Task: estimate the BLYP result for inverse spinel Fe2TiO4 in Imma (remark: in the model cell's axes, which needn't be the real crystal's).
Answer: elastic constant C11 199 GPa, elastic constant C12 100 GPa, elastic constant C13 117 GPa, elastic constant C33 199 GPa, elastic constant C44 47.2 GPa and elastic constant C66 29.3 GPa

Q: What does r2SCAN meta-GGA give for TaFeNi2 in P4/mmm (remark: doubtful: the run may have ended in a false, metastable or unconverged electronic or spin state)?
A: The elastic constant C11 is 214.4 GPa, the elastic constant C12 is 129.9 GPa, the elastic constant C13 is 234.1 GPa and the elastic constant C33 is 284.9 GPa.

Q: What does RPBE give for rhombohedral Bi2Se3 in R-3m (remark: it relaxed far from the starting structure; from a calculation that gave no moduli)?
A: The elastic constant C11 is 52.5 GPa, the elastic constant C12 is 12.6 GPa, the elastic constant C13 is 0.5 GPa, the elastic constant C33 is 1.6 GPa, the elastic constant C44 is 0.1 GPa and the elastic constant C66 is 19.9 GPa.

Q: What does DFT (PBEsol) give for Rb2TaMnF6 in Fm-3m (remark: doubtful: the cell is unstable against strain in DFT)?
A: The elastic constant C11 is 109.1 GPa, the elastic constant C12 is 47.90 GPa and the elastic constant C44 is -227.1 GPa.